Calculated properties

[r2SCAN] Rb2CuAuH6 (I4/mmm): nearest neighbours (Cu–H) = 1.54 Å, nearest neighbours (Au–H) = 1.66 Å, nearest neighbours (Rb–H) = 2.97 Å
[r2SCAN+U] Ca2CuO2F2 (I4/mmm, tetragonal): nearest neighbours (Cu–O) = 1.92 Å, nearest neighbours (Ca–F) = 2.35 Å
[r2SCAN+U] CuF2 (Pbcn): nearest neighbours (Cu–F) = 1.91 Å
[r2SCAN] CuSe2 (Pa-3): nearest neighbours (Se–Se) = 2.33 Å, nearest neighbours (Cu–Se) = 2.58 Å
[r2SCAN+U+rVV10] Rb2TlMoCl6 (P21/m, monoclinic): nearest neighbours (Mo–Cl) = 2.46 Å, nearest neighbours (Tl–Cl) = 2.99 Å, nearest neighbours (Rb–Cl) = 3.27 Å
[r2SCAN] Ni2Zn3Si (Fd-3m, cubic): nearest neighbours (Ni–Si) = 2.31 Å, nearest neighbours (Ni–Zn) = 2.46 Å
[r2SCAN+rVV10] Cs3RbTe2 (P-4m2): nearest neighbours (Cs–Te) = 3.77 Å, nearest neighbours (Rb–Te) = 3.77 Å
[r2SCAN] La3AlSn (C2/m): nearest neighbours (Al–Al) = 2.72 Å, nearest neighbours (La–Al) = 3.21 Å, nearest neighbours (La–Sn) = 3.32 Å
[r2SCAN] TbSF (P4/nmm, tetragonal): nearest neighbours (Tb–F) = 2.44 Å, nearest neighbours (Tb–S) = 2.82 Å
[r2SCAN] YScPt2 (P21/m, monoclinic): nearest neighbours (Sc–Pt) = 2.64 Å, nearest neighbours (Y–Pt) = 2.91 Å
[r2SCAN] La2RuIr3As4 (P-4m2, tetragonal): nearest neighbours (Ir–As) = 2.46 Å, nearest neighbours (Ru–As) = 2.53 Å, nearest neighbours (La–As) = 3.24 Å
[r2SCAN] ScMn2 (Cmcm, orthorhombic): nearest neighbours (Mn–Mn) = 2.55 Å, nearest neighbours (Sc–Mn) = 2.95 Å